[vdW-DF3-opt2] Al2ScZn in F-43m: unit cell volume (Z = 4) = 273.6 Å³
[r2SCAN] tetragonal In2AuBaGe in I4mm: unit cell volume = 259.7 Å³, number of atoms in the cell = 10, volume per atom = 25.97 Å³
[r2SCAN] orthorhombic Al2CoSi in Pna21: unit cell volume (16 atoms) = 213.8 Å³
[LDA] tetragonal Ir3CuAl8 in P422: unit cell volume (12 atoms) = 182.3 Å³